DFT results

- TiU3Ge5 (P6_3/mcm, No. 193): r²SCAN site-resolved magnetic moment (Ti) -0.14 μ_B
- Ba4O3 (P-43m, No. 215): r²SCAN+rVV10 and r²SCAN Fröhlich coupling constant α for electrons 0.177, E_b (electron polaron) 6.2 meV, e⁻ polaron eff. mass 0.36 m_e, Fröhlich polaron coupling constant for holes 0.173, polaron binding energy E_p (holes) 6.1 meV, hole-polaron mass m_pol 0.54 m_e
- Ni2TiSc2 (Immm, No. 71): r²SCAN mean atomic volume 16.8 Å³ per atom
- V3Sn(110) (Pm-3n)/ZrIr3(110) (Pm-3m) stack: r²SCAN+rVV10 W_sep 7.21 J m-2, closest atomic contact across the interface 2.31 Å, ΔΦ (V3Sn relative to ZrIr3) -0.900 eV
- Pt6Fe2V (Fmmm, No. 69): r²SCAN mean atomic volume 14.4 Å³ per atom
- Ba2AlRuO6 (R-3m), at 300 K: r²SCAN lattice thermal conductivity along the a axis 4.7 W/m-K, b-axis lattice thermal conductivity 4.7 W/m-K, κ_L along c 5.9 W/m-K
- NiMnZr4 (I422, No. 97): r²SCAN average spin moment per Mn atom including induced moments 2.62 μ_B
- KCu2NbS4 (Ama2): r²SCAN optical dielectric constant 5.01, ε_0 − ε_∞ 5.34, refractive index (RI) 2.24, refractive index anisotropy (Δn) 0.285, sub-bandgap reflectance 0.146, electronic dipole polarizability 25.8 Å³ per formula unit